Calculated properties

formula & space group & theory & remark & result & lab value \\
\hline
TaRh6Au2 & Immm & r2SCAN meta-GGA & - & formation enthalpy -0.18 eV atom⁻¹ & - \\
3C-SiC(110) covered by IrO$_2$ & - & r2SCAN with HSE06 band edges & this method failed its lab check & n-type Schottky barrier 1.46 eV; p-type Schottky barrier 0.76 eV & IrO2 on SiC (4H): Schottky barrier for electrons = 1.64 eV (298 K, as-deposited contact, zero-bias apparent barrier, I-V) \\
Pt$_3$CuZn$_4$ & I4/mmm, no. 139 & r2SCAN meta-GGA & - & density 13.68 g/cm3; energy relative to competing phases 6 meV per atom; crystal binding energy relative to isolated atoms 3.86 eV atom⁻¹; DOS at the Fermi level 0.23 per eV per atom & - \\
C$_4$H$_8$AgBF$_4$S$_2$ & P$\bar{1}$, no. 2 & r2SCAN+rVV10 & - & CBM effective mass 3.20 m_e & - \\